Simulation summary

La6RuSe5 in C2/m, ruthenium-99 Mössbauer spectra / r2SCAN+rVV10 / Ru isomer shift relative to Ru metal 0.53 mm/s / Ru Mössbauer quadrupole coupling constant e²qQ 0.06 mm/s
CaRuBN in P4/nmm, ruthenium-99 Mössbauer spectra / r2SCAN / Ru isomer shift relative to Ru metal -0.02 mm/s / Ru Mössbauer quadrupole coupling constant e²qQ -0.09 mm/s / EFG tensor eigenvalue Vzz for Ru -1.16 ×10²¹ V/m² / ηQ(Ru) 0.00
Cs2RuF6 in I4/mmm, ruthenium-99 Mössbauer spectra / r2SCAN / Ru isomer shift relative to Ru metal -0.31 mm/s / Ru Mössbauer quadrupole coupling constant e²qQ 1.77 mm/s / EFG tensor eigenvalue Vzz for Ru 22.8 ×10²¹ V/m² / ηQ(Ru) 0.15
RbRu(NH3)6(ClO4)2Cl2 in R-3, ruthenium-99 Mössbauer spectra / r2SCAN+rVV10 / Ru isomer shift relative to Ru metal -0.39 mm/s / Ru Mössbauer quadrupole coupling constant e²qQ 1.78 mm/s / EFG tensor eigenvalue Vzz for Ru 22.9 ×10²¹ V/m² / ηQ(Ru) 0.00
RbRuCl6 in R-3m, ruthenium-99 Mössbauer spectra / r2SCAN+rVV10 / Ru isomer shift relative to Ru metal -0.15 mm/s / Ru Mössbauer quadrupole coupling constant e²qQ 0.10 mm/s / EFG tensor eigenvalue Vzz for Ru 1.24 ×10²¹ V/m² / ηQ(Ru) 0.00
La6Ru2N in P2_1/c, ruthenium-99 Mössbauer spectra / r2SCAN / Ru isomer shift relative to Ru metal 0.12 mm/s / Ru Mössbauer quadrupole coupling constant e²qQ 0.96 mm/s / EFG tensor eigenvalue Vzz for Ru 12.4 ×10²¹ V/m² / ηQ(Ru) 0.48
Zr3Co2Ru in Cmmm, 99Ru Mössbauer spectrum / r2SCAN / Ru isomer shift relative to Ru metal 0.11 mm/s / Ru Mössbauer quadrupole coupling constant e²qQ -0.10 mm/s / EFG tensor eigenvalue Vzz for Ru -1.35 ×10²¹ V/m² / ηQ(Ru) 0.83
MgRuF6 in R-3, ruthenium-99 Mössbauer spectra / r2SCAN / Ru isomer shift relative to Ru metal -0.34 mm/s / Ru Mössbauer quadrupole coupling constant e²qQ 1.94 mm/s / EFG tensor eigenvalue Vzz for Ru 25.1 ×10²¹ V/m² / ηQ(Ru) 0.04
CaCu3Mn2Ru2O12 in C2/m, ruthenium-99 Mössbauer spectra / r2SCAN / Ru isomer shift relative to Ru metal -0.12 mm/s / Ru Mössbauer quadrupole coupling constant e²qQ -0.28 mm/s / EFG tensor eigenvalue Vzz for Ru -3.58 ×10²¹ V/m² / ηQ(Ru) 0.86
La2RuZn in Amm2, ruthenium-99 Mössbauer spectra / r2SCAN / Ru isomer shift relative to Ru metal 0.00 mm/s / Ru Mössbauer quadrupole coupling constant e²qQ -0.95 mm/s / EFG tensor eigenvalue Vzz for Ru -12.3 ×10²¹ V/m² / ηQ(Ru) 0.49
Y3Ru2Sn7 in Cmmm, ruthenium-99 Mössbauer spectra / r2SCAN / Ru isomer shift relative to Ru metal -0.50 mm/s / Ru Mössbauer quadrupole coupling constant e²qQ -0.17 mm/s / EFG tensor eigenvalue Vzz for Ru -2.15 ×10²¹ V/m² / ηQ(Ru) 0.03